Calculated properties

SCAN predicts that CeOs4P12 in Im-3 has a cell volume (34 atoms) of 520.9 Å³ and a volume per atom of 15.32 Å³.